Compound, Space group, Case, Theory, Result
CaFe2O4-type SrY2O4, -, -, the Bethe-Salpeter equation (on r2SCAN's bands), S1 exciton binding energy (BSE) 0.548 eV; ΔEST 37.6 meV; energy of the first non-dark singlet exciton relative to the lowest singlet 299 meV; energy separation from S1 to the first bright excitonic state 542 meV
TaSb3O8, "P-1, #2", gap: G0W0, the Bethe-Salpeter equation (on r2SCAN's bands), S1 exciton binding energy (BSE) 0.248 eV; energy separation from S1 to the first bright excitonic state 0.000 meV; energy of the first non-dark singlet exciton relative to the lowest singlet 0.000 meV; total oscillator strength density of the lowest-lying bright exciton 0.34 per nm³; oscillator strength of the first bright exciton along its strongest polarization direction 1.0 per nm³; ΔEST 46.2 meV
PdRe2O8, "C2/c, #15", -, the Bethe-Salpeter equation (on r2SCAN's bands), S1 exciton binding energy (BSE) 1.389 eV; energy separation from S1 to the first bright excitonic state 74 meV; energy of the first non-dark singlet exciton relative to the lowest singlet 74 meV; total oscillator strength density of the lowest-lying bright exciton 0.21 per nm³; oscillator strength of the first bright exciton along its strongest polarization direction 0.6 per nm³; ΔEST 567.3 meV
NdAsO4, "P21/c, #14", -, the Bethe-Salpeter equation (on r2SCAN's bands), S1 exciton binding energy (BSE) 0.765 eV; ΔEST 386.9 meV; oscillator strength of the first bright exciton along its strongest polarization direction 0.3 per nm³; total oscillator strength density of the lowest-lying bright exciton 0.10 per nm³; energy of the first non-dark singlet exciton relative to the lowest singlet 0.000 meV; energy separation from S1 to the first bright excitonic state 0.000 meV